Calculated properties

According to r2SCAN, Y3Au2Al7 (R-3m) has a states at Fermi level with spin-orbit coupling of 0.35 per eV per atom.
At the r²SCAN+rVV10 level, monoclinic SbN2Te2 (C2/m) shows a states at Fermi level with spin-orbit coupling of 0.39 per eV per atom.
According to r2SCAN, Cu2AuGaS4 (I-42m) has a states at Fermi level with spin-orbit coupling of 0.73 per eV per atom.
According to r²SCAN+rVV10, monoclinic La4BiAs2Se (P2/m) has a states at Fermi level with spin-orbit coupling of 0.31 per eV per atom.
At the r2SCAN level, ZrWFe4 (F-43m) shows a states at Fermi level with spin-orbit coupling of 0.89 per eV per atom and a cohesive energy with spin-orbit coupling of 5.21 eV/atom.
At the r2SCAN level, ZrAuGa (P-6m2) shows a states at Fermi level with spin-orbit coupling of 0.31 per eV per atom.
According to r2SCAN, La3Pd2Sn4 (C2/m) has a states at Fermi level with spin-orbit coupling of 0.49 per eV per atom.
At the r²SCAN+rVV10 level, monoclinic In5Bi2 (C2/m) shows a states at Fermi level with spin-orbit coupling of 0.44 per eV per atom.
At the r²SCAN+U level, monoclinic CrReO4 (C2/m) shows a states at Fermi level with spin-orbit coupling of 0.08 per eV per atom.
At the r2SCAN level, tetragonal Sc5Mg2Rh2Pt (P4/mbm) shows a states at Fermi level with spin-orbit coupling of 0.85 per eV per atom and a cohesive energy with spin-orbit coupling of 4.59 eV/atom.
According to r2SCAN, trigonal Li17Ag3Sn6 (P31m) has a states at Fermi level with spin-orbit coupling of 0.25 per eV per atom.
At the r2SCAN level, orthorhombic CaYPt2In4 (Amm2) shows a states at Fermi level with spin-orbit coupling of 0.42 per eV per atom.
At the r2SCAN level, Sr5Au2In (I4/mcm) shows a states at Fermi level with spin-orbit coupling of 0.67 per eV per atom.
According to r2SCAN, orthorhombic La4NiSn8 (Pmm2) has a states at Fermi level with spin-orbit coupling of 0.38 per eV per atom.
According to r2SCAN, monoclinic Ag4AuSb (Pm) has a states at Fermi level with spin-orbit coupling of 0.27 per eV per atom.
At the r2SCAN level, tetragonal LaAuGa3 (I-4m2) shows a states at Fermi level with spin-orbit coupling of 0.26 per eV per atom.
According to r2SCAN, monoclinic MgAg2Au2 (C2/m) has a states at Fermi level with spin-orbit coupling of 0.27 per eV per atom.
According to r2SCAN, orthorhombic WRuRhPt (Pmmm) has a states at Fermi level with spin-orbit coupling of 0.78 per eV per atom and a cohesive energy with spin-orbit coupling of 6.21 eV/atom.
According to r2SCAN, WB4 (P63/mmc) has a states at Fermi level with spin-orbit coupling of 0.09 per eV per atom and a cohesive energy with spin-orbit coupling of 6.70 eV/atom.
At the r2SCAN level, La4IrCu3 (Pmm2) shows a states at Fermi level with spin-orbit coupling of 0.80 per eV per atom and a cohesive energy with spin-orbit coupling of 4.51 eV/atom.
At the r2SCAN level, orthorhombic Ba2PtSn3 (Pmm2) shows a states at Fermi level with spin-orbit coupling of 0.46 per eV per atom.
At the r2SCAN level, tetragonal CuAu4Zn5 (P4/mmm) shows a states at Fermi level with spin-orbit coupling of 0.23 per eV per atom.
At the r²SCAN+rVV10 level, monoclinic La4Bi2SbSe (P2/m) shows a states at Fermi level with spin-orbit coupling of 0.32 per eV per atom.
At the r²SCAN+rVV10 level, monoclinic Ag3Ge4Te8 (C2/m) shows a states at Fermi level with spin-orbit coupling of 0.47 per eV per atom.